DFT results

DFT-PBEsol predicts that yttrium monotelluride in P-6m2 has a phonon-limited resistivity at 300 K of 55.9 μΩ cm.

r2SCAN+rVV10 predicts that KAlAs2 in P42/mnm has a volume of 26.4 Å³/atom.

r2SCAN+rVV10 predicts that Cs4UO5 in I4/m has a shear modulus of 9 GPa and a Young's modulus of 24 GPa.

DFT-PBE predicts that KNiAsO4 in R-3 has a density of 3.69 g/cm³, an energy above competing phases of 27 meV/atom and a cohesive energy of 4.32 eV/atom.